Ga2Pt8Si [C2/m, #12] by r2SCAN meta-GGA → Vzz at the Ga nucleus 7.49 ×10²¹ V/m², asymmetry parameter η of the Ga EFG tensor 0.43, magnitude of CQ(Ga) 31.0 MHz, highest Ga NQR frequency 16.0 MHz, Vzz at the Si nucleus -1.30 ×10²¹ V/m², asymmetry parameter η of the Si EFG tensor 0.32
RuOF [P4_2/m, #84] by r2SCAN meta-GGA → Vzz at the Ru nucleus -9.03 ×10²¹ V/m², asymmetry parameter η of the Ru EFG tensor 0.31, magnitude of CQ(Ru) 100 MHz, highest Ru NQR frequency 29.6 MHz, Vzz at the O nucleus -7.23 ×10²¹ V/m², asymmetry parameter η of the O EFG tensor 0.14
ZrCu2Ca2S5 [C2/m, #12] by r2SCAN meta-GGA → Vzz at the Ca nucleus 2.43 ×10²¹ V/m², asymmetry parameter η of the Ca EFG tensor 0.28, magnitude of CQ(Ca) 2.39 MHz, highest Ca NQR frequency 0.509 MHz, Vzz at the Cu nucleus 2.07 ×10²¹ V/m², asymmetry parameter η of the Cu EFG tensor 0.32
VP2H8Br6 [I4/m, #87] by r2SCAN+rVV10 → Vzz at the H nucleus 1.62 ×10²¹ V/m², asymmetry parameter η of the H EFG tensor 0.00, magnitude of CQ(H) 0.112 MHz, highest H NQR frequency 0.084 MHz
Pd8Sb2S [C2/m, #12] by r2SCAN meta-GGA → Vzz at the Sb nucleus 4.13 ×10²¹ V/m², asymmetry parameter η of the Sb EFG tensor 0.00, magnitude of CQ(Sb) 54.2 MHz, highest Sb NQR frequency 16.3 MHz, Vzz at the S nucleus -1.47 ×10²¹ V/m², asymmetry parameter η of the S EFG tensor 0.30
Ni3Cu4Zn [C2/m] by r2SCAN meta-GGA → Vzz at the Zn nucleus -3.18 ×10²¹ V/m², asymmetry parameter η of the Zn EFG tensor 0.61, magnitude of CQ(Zn) 9.38 MHz, highest Zn NQR frequency 2.65 MHz
Cs2GeI2Br4 [I4/mmm, #139] by r2SCAN+rVV10 → Vzz at the Br nucleus 42.0 ×10²¹ V/m², asymmetry parameter η of the Br EFG tensor 0.06, magnitude of CQ(Br) 314 MHz, highest Br NQR frequency 157 MHz
Mn2ScBC [Cmcm, #63] by r2SCAN meta-GGA → Vzz at the Sc nucleus 2.44 ×10²¹ V/m², asymmetry parameter η of the Sc EFG tensor 0.00, magnitude of CQ(Sc) 13.0 MHz, highest Sc NQR frequency 2.78 MHz, Vzz at the Mn nucleus 3.72 ×10²¹ V/m², asymmetry parameter η of the Mn EFG tensor 0.46